Computed values

According to DFT (r2SCAN), BiAsO4 in Pmn21 has an electron density of states mass of 1.6 m_e, an effective density of conduction states at 300 K of 5.1e+19 per cm³, a distance to the next conduction band of 0.22 eV, a hole mass of 0.89 m_e, a hole density of states mass of 1.7 m_e and an effective density of valence states at 300 K of 5.7e+19 per cm³.